Co4F11 in P1 was studied in r2SCAN+U, where its conventional cell volume equals 196.1 Å³, its number of formula units Z equals 1 and its volume per atom equals 13.07 Å³.
Within rigid-ion Morse (force field), cubic TiSiO4 (titanium orthosilicate) in F-43m is found to have a unit-cell volume of 480.4 Å³ and a number of formula units Z of 4.
Within PET-MAD-S 1.6 (machine-learned potential), monoclinic SrBiBS4 in C2/m is found to have a unit cell volume (Z = 4) of 667.4 Å³.
Within GGA-PBEsol, tetragonal Ba2SbTaO6 in P4/mmm is found to have a volume of the unit cell (Z = 1) of 148.9 Å³.
Within r2SCAN meta-GGA, tetragonal MgInZr8Cu2 in I4/mmm is found to have a cell volume of 504.3 Å³, a number of atoms in the cell of 24 and a volume per atom of 21.01 Å³.
triclinic SnPbCl2I2 in P-1 was studied in r2SCAN+rVV10, where its cell volume (Z = 2) equals 419.0 Å³.
Within r2SCAN meta-GGA, ScMnFe4 in F-43m is found to have a volume of the conventional unit cell of 335.8 Å³ and a number of atoms in the cell of 24.
Within GGA-PBEsol, monoclinic MgGaVS3Se in Cm is found to have a unit cell volume of 640.3 Å³ and a number of atoms in the cell of 28.
Within rev-vdW-DF2, alpha-cesium lead iodide is found to have a unit cell volume (5 atoms) of 248.6 Å³ and a volume per atom of 49.71 Å³.
Within SevenNet-l3i5 (machine-learned potential), monoclinic MoNb2Si3Ge3 in C2 is found to have a cell volume of 275.4 Å³, a number of formula units Z of 2 and a volume per atom of 15.30 Å³.
monoclinic Ca2Hg2Zn3S7 in Cm was studied in r2SCAN meta-GGA, where its cell volume V (28 atoms) equals 678.4 Å³.
Within MACE-MPA-0 (machine-learned potential), W3Pt2Al4 in C222 is found to have a volume of the unit cell of 272.3 Å³ and a number of atoms in the cell of 18.
Within GGA-PBEsol, orthorhombic ZrSi2C2Sn in Imm2 is found to have a unit cell volume (Z = 2) of 185.2 Å³.
rhombohedral InRhS3 in R-3 was studied in r2SCANh, where its unit cell volume (hexagonal axes, Z = 6) equals 571.8 Å³.
Within r2SCAN meta-GGA, monoclinic MgSnZn2O4 in C2/m is found to have a unit cell volume (16 atoms) of 188.4 Å³ and a volume per atom of 11.78 Å³.
trigonal CuNiIn3 in P3m1 was studied in DFT-LDA, where its unit cell volume equals 86.03 Å³ and its number of formula units Z equals 1.
V6GaPd in Pm-3 was studied in r2SCAN meta-GGA, where its cell volume equals 108.7 Å³ and its number of atoms in the cell equals 8.
tetragonal Cs2RbVOF5 in I4mm was studied in GGA-PBEsol, where its unit cell volume (20 atoms) equals 379.8 Å³ and its volume per atom equals 18.99 Å³.
Within r2SCAN meta-GGA, orthorhombic Ga5Al3Sb4As4 in Amm2 is found to have a cell volume V of 827.3 Å³ and a number of formula units Z of 2.
Within HSE06 hybrid DFT, trigonal Mg2AsI6Br in P-3 is found to have a cell volume V of 887.4 Å³ and a number of atoms in the cell of 20.
Within MACE-MPA-0 (machine-learned potential), InAl3O6 in R3 is found to have a unit cell volume (hexagonal axes) of 291.0 Å³ and a number of formula units Z of 3.
Within HSE06+D3, γ′-gallium selenide in R-3m is found to have a cell volume (hexagonal axes, 12 atoms) of 301.5 Å³ and a volume per atom of 25.13 Å³.
Within BEEF-vdW, FeSi-type RhSn is found to have a volume of the conventional unit cell (8 atoms) of 142.9 Å³.
tetragonal NiSi (nickel monosilicide) in P4/nmm was studied in OFR2, where its unit-cell volume equals 45.48 Å³, its number of atoms in the cell equals 4 and its volume per atom equals 11.37 Å³.
Within r2SCAN+rVV10, monoclinic copper(II) fluoride in P2_1/c is found to have a unit cell volume of 67.68 Å³ and a number of atoms in the cell of 6.
tetragonal Hf2ZrNi in P4/mmm was studied in GGA-PBEsol, where its unit cell volume equals 73.93 Å³ and its number of atoms in the cell equals 4.
Within MACE-MPA-0 (machine-learned potential), orthorhombic ScNbO4 (scandium niobate) in Cmc2_1 is found to have a volume of the unit cell of 317.5 Å³, a number of atoms in the cell of 24 and a volume per atom of 13.23 Å³.
Within r2SCAN meta-GGA, tetragonal Pb2TeS in P4/mmm is found to have a conventional cell volume of 123.7 Å³ and a number of formula units Z of 1.
monoclinic Mg2CdZnO4 in C2/m was studied in GGA-PBEsol, where its unit-cell volume equals 503.9 Å³ and its number of atoms in the cell equals 48.
rhombohedral EuNiCu2 in R3m was studied in GGA-PBEsol, where its volume of the unit cell (hexagonal axes) equals 206.6 Å³ and its number of formula units Z equals 3.
tetragonal YScIn6 in P4/mmm was studied in WC, where its cell volume V (Z = 1) equals 185.4 Å³ and its volume per atom equals 23.18 Å³.
Within GGA-PBEsol, orthorhombic MoAu5 in Cmmm (remark: not the ground state) is found to have a unit cell volume (12 atoms) of 202.2 Å³.